Computed values

Al₃Rh₅ in #65, +2% biaxial strain in the (010) plane; HSE06; density of states within about 0.2 eV of the Fermi level 0.339 states/eV per atom; energy relative to the unstrained cell 12.54 meV/atom; mean in-plane stress, positive in tension 7.072 GPa